Simulation summary

| formula | symmetry | theory | result |
|---|---|---|---|
| NaOH·H2O | P2_1/c | r2SCAN+rVV10 | conventional cell volume 202.8 Å³; number of atoms in the cell 24 |
| ordered Hf0.25Zr0.75Mn2 | R3m | r²SCAN | unit cell volume (hexagonal axes, 36 atoms) 590.0 Å³ |
| NbRu2Pt | P4/mmm | r²SCAN | unit-cell volume 59.08 Å³; number of formula units Z 1 |
| TiGeSi | Fdd2 | LDA | conventional cell volume (24 atoms) 344.0 Å³ |
| SiSn | P3m1 | MACE-MPA-0 (machine-learned potential) | unit cell volume 219.3 Å³; number of formula units Z 4 |
| CsRbAgAuCl6 | F-43m | PBEsol | cell volume V (40 atoms) 1036 Å³ |
| Hg5SeTe4 | I-4m2 | PBEsol | unit-cell volume 668.9 Å³; number of atoms in the cell 20 |
| PtAl2 (platinum dialuminide) | I4/mmm | PW91 | unit cell volume (6 atoms) 92.94 Å³ |
| SrPdP | P-6m2 | AM05 | cell volume (Z = 1) 64.68 Å³ |
| Rh2O3(II)-type aluminum(III) oxide | - | LDA | unit cell volume (Z = 4) 162.5 Å³ |
| PbCdS2 | R-3m | PET-MAD-S 1.6 (machine-learned potential) | unit cell volume (hexagonal axes) 279.2 Å³; number of atoms in the cell 12 |
| SnAl2 | P6222 | PET-OMat-S (machine-learned potential) | cell volume 192.0 Å³; number of formula units Z 3 |